Computed values

| compound | space group | theory | cell volume V (hexagonal axes, 21 atoms) [Å³] | volume per atom [Å³] |
|---|---|---|---|---|
| Ni2AgIn4 | R-3m | r²SCAN | 418.0 | 19.91 |